DFT results

DFT-PBEsol gives Li replacing Mg (Li_Mg) (site 3 of 3) in Mg2Pt3Al (#65) (on 1 of 12 sublattice sites) a ΔE_sub of 0.3 eV.
DFT-r2SCAN gives Ag replacing Pb (Ag_Pb) (7-fold site) in Pb3Zr2TiO9 (#8) (on 1 of 9 sublattice sites) a ΔE_sub of 3.5 eV.
DFT-PBEsol gives Lu substituting for Ti in TiO2-II (Pbcn) (1 in 16) (remark: doubtful) a ΔE_sub of 1.7 eV.
DFT-PBEsol predicts that P replacing As (P_As) in VPd5As (#123) (on 1 of 4 sublattice sites) has a ΔE_sub of -0.6 eV.
MS-PBEl gives Lu replacing Ti (Lu_Ti) in C11b Ti2Pd (on 1 of 18 sublattice sites) (remark: doubtful: it includes the strain energy of another functional's geometry) a ΔE_sub of 0.7 eV.
BEEF-vdW predicts that Sr replacing Ca (Sr_Ca) (11-fold site) in Ca2AuGe2 (#12) (on 1 of 12 sublattice sites) (remark: doubtful: it includes the strain energy of another functional's geometry) has a ΔE_sub of 0.0 eV.
optB88-vdW gives Ba replacing Sr (Ba_Sr) in SrCaN4 (#5) (on 1 of 4 sublattice sites) (remark: doubtful: it includes the strain energy of another functional's geometry) a ΔE_sub of 0.3 eV.